Simulation summary

crystal  space group  functional  volume of the conventional unit cell (6 atoms) [Å³]
ScAuZn4  P6/mmm, no. 191  r2SCAN  95.04